Calculated properties

Crystal & Space group & Case & Functional & Remark & Result \\
\hline
YSbSe3 & P21/m & Sn on Sb's site & r2SCAN+rVV10 with HSE06 band edges & - & transition level ε(+/0) measured from the VBM 0.12 eV; donor ionization energy (+/0) 1.21 eV; acceptor ionization energy (0/-) 0.33 eV; transition level ε(0/-) measured down from the CBM 1.01 eV \\
K3AlTe3 & P21/c & - & r²SCAN & - & volume 38.4 Å^3/atom \\
InSbSe4 & P2/m & - & r2SCAN+rVV10 & without LO-TO splitting & top zone-centre optical mode 245 cm-1 \\
Ga$_8$P$_7$As & P3m1, no. 156 & - & PET-OMat-S (machine-learned potential) & - & heat of formation -0.40 eV per atom \\
BiSb & R3m & - & optB86b-vdW & - & volume 33.3 Å^3/atom \\
cuprorivaite (CaCuSi$_4$O$_{10}$) & - & at 300 kelvin & r²SCAN & - & volumetric heat capacity at constant volume 2.12 MJ/(m³ K) \\
Sc$_5$RuAl$_2$ & Pbam, no. 55 & - & r²SCAN & - & heat of formation -0.42 eV per atom \\
Pd$_6$Au$_5$Al & Immm, no. 71 & - & r²SCAN & - & unscreened plasma energy of the conduction electrons 5.62 eV; smallest principal Drude plasma energy ħω_p 5.53 eV; localized surface plasmon resonance quality factor −ε$_1$/ε$_2$ at 633 nm 0.48; absorptance averaged over the solar spectrum in the opaque limit 36 %; visible transmittance T$_{vis}$ at a film thickness of 10 nm 27 %; bandwidth of hyperbolic dispersion 0.00 eV \\
LaAg$_2$AlIn & I4mm, no. 107 & superlattice with 3/3 periodicity & TM & - & heat of formation -0.30 eV per atom \\
VRuNiPt & Pmmm, no. 47 & - & WC & - & N(E) within ~0.2 eV of E$_F$ 0.964 states/eV per atom; average Fermi velocity 2.715 10⁵ m/s \\
Ca$_2$Pt$_7$GaAs$_3$ & I$\bar{4}$m2, no. 119 & - & r²SCAN & - & magnitude of C$_Q$(Ga) 2.75 MHz; Ga NQR frequency ν$_{NQR}$ (highest line) 1.38 MHz \\
Sc2O3 & R-3c & holes & HSE06 with spin–orbit coupling & - & thermopower S with 1e+18 carriers/cm³ at 600 K 886 μV/K; thermopower S with 1e+19 carriers/cm³ at 600 K 688 μV/K; thermopower S with 1e+20 carriers/cm³ at 600 K 490 μV/K; thermopower S with 1e+21 carriers/cm³ at 600 K 295 μV/K \\